Calculated properties

| crystal | symmetry | experiment | functional | result |
|---|---|---|---|---|
| Fe3AlSi2 | P4/mmm | - | DFT-r2SCAN | dimensionless electron–phonon coupling (EPC) strength λ 0.20; relative contribution of the three lowest phonon branches to λ 26 %; superconducting transition temperature 0.00 K; superconducting critical temperature Tc (anisotropic calculation) 0.00 K; Sommerfeld constant γ including the electron-phonon factor (1 + λ) 9.7 mJ/(K² mol of formula units); D(EF) including both spins 0.57 per eV per atom |
| Zr6CuTe2 | P-62m | - | DFT-r2SCAN | dimensionless electron–phonon coupling (EPC) strength λ 0.29; relative contribution of the three lowest phonon branches to λ 9 %; superconducting transition temperature 0.00 K; superconducting critical temperature Tc (anisotropic calculation) 0.00 K; Sommerfeld constant γ including the electron-phonon factor (1 + λ) 15 mJ/(K² mol of formula units); D(EF) including both spins 0.56 per eV per atom |
| AuCu3-type ScIn3 | Pm-3m | - | DFT-r2SCAN | dimensionless electron–phonon coupling (EPC) strength λ 0.56; relative contribution of the three lowest phonon branches to λ 28 %; superconducting transition temperature 1.5 K; superconducting critical temperature Tc (anisotropic calculation) 1.7 K; superconducting transition temperature from the McMillan formula 1.7 K; superconducting transition temperature from the Allen–Dynes formula 1.8 K |
| SrMg2Au | Cmcm | - | DFT-r2SCAN | dimensionless electron–phonon coupling (EPC) strength λ 0.29; relative contribution of the three lowest phonon branches to λ 21 %; superconducting transition temperature 0.00 K; superconducting critical temperature Tc (anisotropic calculation) 0.00 K; Sommerfeld constant γ including the electron-phonon factor (1 + λ) 6.3 mJ/(K² mol of formula units); D(EF) including both spins 0.52 per eV per atom |
| hafnium niobium telluride (Hf2NbTe2) | I4/mmm, no. 139 | - | PBEsol + SOC | dimensionless electron–phonon coupling (EPC) strength λ 0.33; relative contribution of the three lowest phonon branches to λ 25 %; superconducting transition temperature 0.00 K; superconducting critical temperature Tc (anisotropic calculation) 0.00 K; Sommerfeld constant γ including the electron-phonon factor (1 + λ) 7.2 mJ/(K² mol of formula units); D(EF) including both spins 0.46 per eV per atom |
| intermetallic CaAu5 | F-43m, no. 216 | superconducting temperature 0.38 K (AuBe5 type) | DFT-r2SCAN | dimensionless electron–phonon coupling (EPC) strength λ 0.53; relative contribution of the three lowest phonon branches to λ 39 %; superconducting transition temperature 0.45 K; superconducting critical temperature Tc (anisotropic calculation) 0.50 K; superconducting transition temperature from the McMillan formula 0.51 K; superconducting transition temperature from the Allen–Dynes formula 0.52 K |